CoPt [C2/m, no. 12] | r2SCAN | shear modulus: 70.1 GPa | E-modulus: 190 GPa | lateral contraction ratio ν: 0.35 | ρ_calc: 15.9 g/cm³ | incompressibility K: 218 GPa | elastic anisotropy index Aᵁ: 1.8 [lab value: CoPt (P4/mmm): density = 15.7 g/cm³ (permanent-magnet alloy, 76.7 wt% Pt); CoPt (phase not stated): Young's modulus = 196.13 GPa (tempered after quenching, partly ordered)]
LaIrGa₂Al₄ [P4/mmm, no. 123] | r2SCAN | shear modulus: 63.6 GPa | E-modulus: 158 GPa | lateral contraction ratio ν: 0.24 | ρ_calc: 6.40 g/cm³ | incompressibility K: 102 GPa | elastic anisotropy index Aᵁ: 0.04
BaNi₄O₈ [R3̄m, no. 166] | r2SCAN+U | shear modulus: 45.6 GPa | E-modulus: 118 GPa | lateral contraction ratio ν: 0.30 | ρ_calc: 4.68 g/cm³ | incompressibility K: 93.9 GPa | elastic anisotropy index Aᵁ: 3.5
Ni3Si [P63/mmc] | r2SCAN | shear modulus: 79 GPa | E-modulus: 213 GPa [lab value: Ni3Si (Pm-3m): Young's modulus = 139.3 GPa]
Mn₂O₃F [Amm2, no. 38] | r2SCAN+U | shear modulus: 72.5 GPa | E-modulus: 186 GPa | lateral contraction ratio ν: 0.28 | ρ_calc: 4.71 g/cm³ | incompressibility K: 113 GPa | elastic anisotropy index Aᵁ: 4.0
Fe2P-type dimanganese phosphide | r2SCAN | shear modulus: 87 GPa | E-modulus: 207 GPa
Mg₁₅Ga [P6̄m2, no. 187] | r2SCAN | shear modulus: 23 GPa | E-modulus: 57 GPa
K3VS4 [Pnma] | r2SCAN+rVV10 | shear modulus: 10.7 GPa | E-modulus: 27.7 GPa | lateral contraction ratio ν: 0.30 | ρ_calc: 2.29 g/cm³ | incompressibility K: 22.8 GPa | elastic anisotropy index Aᵁ: 0.15
Zr2Ti2C3 [C2/m] | r2SCAN | shear modulus: 140 GPa | E-modulus: 336 GPa
Sr2Rh3Sb [R-3m] | r2SCAN | shear modulus: 43 GPa | E-modulus: 114 GPa
Ti₂CuB₂ [Cmmm, no. 65] | r2SCAN | shear modulus: 149 GPa | E-modulus: 357 GPa | lateral contraction ratio ν: 0.20 | ρ_calc: 5.58 g/cm³ | incompressibility K: 195 GPa | elastic anisotropy index Aᵁ: 0.42
Pd₂Pt₂P [Ccc2, no. 37] | r2SCAN | shear modulus: 35.0 GPa | E-modulus: 99.0 GPa | lateral contraction ratio ν: 0.41 | ρ_calc: 14.2 g/cm³ | incompressibility K: 193 GPa | elastic anisotropy index Aᵁ: 1.0
Fe₅O₆ [Cmc2₁, no. 36] | r2SCAN+U | shear modulus: 49 GPa | E-modulus: 134 GPa
Mn₃OF₅ [C2/m, no. 12] | r2SCAN+U | shear modulus: 36.4 GPa | E-modulus: 98.3 GPa | lateral contraction ratio ν: 0.35 | ρ_calc: 4.18 g/cm³ | incompressibility K: 109 GPa | elastic anisotropy index Aᵁ: 2.6
Sr₃NF₃ [Pm3̄m, no. 221] | r2SCAN | shear modulus: 42.0 GPa | E-modulus: 104 GPa | lateral contraction ratio ν: 0.23 | ρ_calc: 4.07 g/cm³ | incompressibility K: 64.7 GPa | elastic anisotropy index Aᵁ: 0.36
Ti₂Cu₂Ga [P4/mbm, no. 127] | r2SCAN | shear modulus: 56.7 GPa | E-modulus: 150 GPa | lateral contraction ratio ν: 0.32 | ρ_calc: 6.72 g/cm³ | incompressibility K: 137 GPa | elastic anisotropy index Aᵁ: 3.4
La2RuRh4B4 [Fmmm] | r2SCAN | shear modulus: 96.8 GPa | E-modulus: 248 GPa | lateral contraction ratio ν: 0.28 | ρ_calc: 8.85 g/cm³ | incompressibility K: 191 GPa | elastic anisotropy index Aᵁ: 0.13
V₃Mn₃C [Fd3̄m, no. 227] | r2SCAN | shear modulus: 114 GPa | E-modulus: 270 GPa
La₂PdZn₅ [Cmcm, no. 63] | r2SCAN | shear modulus: 22.4 GPa | E-modulus: 61.1 GPa | lateral contraction ratio ν: 0.36 | ρ_calc: 7.25 g/cm³ | incompressibility K: 73.9 GPa | elastic anisotropy index Aᵁ: 1.9
FeGa [R3̄m, no. 166] | r2SCAN | shear modulus: 53 GPa | E-modulus: 139 GPa
Hf₃Al₄C₆ [R3̄m, no. 166] | r2SCAN | shear modulus: 151 GPa | E-modulus: 364 GPa
calcium magnesium disilicate [C2/c, no. 15] | r2SCAN | shear modulus: 49.6 GPa | E-modulus: 123 GPa | lateral contraction ratio ν: 0.24 | ρ_calc: 2.89 g/cm³ | incompressibility K: 75.2 GPa | elastic anisotropy index Aᵁ: 0.95 [lab value: shear modulus = 67 GPa (Ca-pyroxene), Young's modulus = 170 GPa (diopside, sintered bioceramic), Poisson's ratio = 0.252 (diopside, single crystal, 298 K, Hill average from single-crystal elastic constants, Brillouin scattering), density = 3.2 g/cm³ (diopside), bulk modulus = 114 GPa (diopside, 298 K, isothermal)]
Mn₃Ga₂O₈ [C2/m, no. 12] | r2SCAN+U | shear modulus: 64 GPa | E-modulus: 165 GPa
Zr9Mo4Co [P63/mmc] | r2SCAN | shear modulus: 37.7 GPa | E-modulus: 103 GPa | lateral contraction ratio ν: 0.37 | ρ_calc: 7.46 g/cm³ | incompressibility K: 135 GPa | elastic anisotropy index Aᵁ: 0.04